First-principles data

Calculations on 99Ru Mössbauer spectroscopy of Ru<sub>3</sub>Pt<sub>2</sub> [#12] with r²SCAN yield an average Mössbauer isomer shift (IS) referenced to ruthenium metal of -0.18 mm/s.